DFT results

Task: estimate the DFT-r2SCAN result for RuIrCu [P4/nmm].
Answer: unit-cell volume 78.98 Å³, number of atoms in the cell 6 and volume per atom 13.16 Å³

Task: estimate the PET-MAD-S 1.6 (machine-learned potential) result for ordered Mg₀.₅Zn₀.₅Te [Pmn2₁].
Answer: volume of the conventional unit cell 248.1 Å³, number of atoms in the cell 8 and volume per atom 31.01 Å³

Task: estimate the MACE-MPA-0+D3(BJ) (machine-learned potential) result for Sr₄MgZnSbAs₃ [Cm].
Answer: cell volume 564.4 Å³ and number of formula units Z 2

Q: What does DFT-r2SCAN give for Ba6V12O35(O2) [P1]?
A: The unit cell volume (55 atoms) is 850.9 Å³.

Task: estimate the DFT-r2SCAN result for K₂NiSb₂ [Cmcm].
Answer: unit cell volume (20 atoms) 625.2 Å³

Task: estimate the DFT-PBEsol result for iron monostannide (FeSn) [P6/mmm].
Answer: cell volume V 102.7 Å³ and number of atoms in the cell 6

Q: What does r2SCAN+rVV10 give for Ca₃BiTe₄ [I4/mmm]?
A: The conventional cell volume is 523.0 Å³ and the number of atoms in the cell is 16.

Q: What does DFT-r2SCAN give for NiMnS₂ [P3̄m1]?
A: The unit-cell volume (4 atoms) is 61.56 Å³.

Q: What does PET-OMat-S (machine-learned potential) give for Sn2Pb3Si3 [Cm]?
A: The unit-cell volume is 509.2 Å³ and the number of atoms in the cell is 16.

Q: What does DFT-HSE06 give for Ir2PtIn2S2 [C2/m]?
A: The unit cell volume is 255.8 Å³, the number of atoms in the cell is 14 and the volume per atom is 18.27 Å³.

Q: What does PBE+D4 give for InBNP [P3m1]?
A: The conventional cell volume is 55.32 Å³ and the number of atoms in the cell is 4.

Q: What does DFT-PBEsol give for CuSi2P3 [Imm2]?
A: The cell volume V (12 atoms) is 212.4 Å³.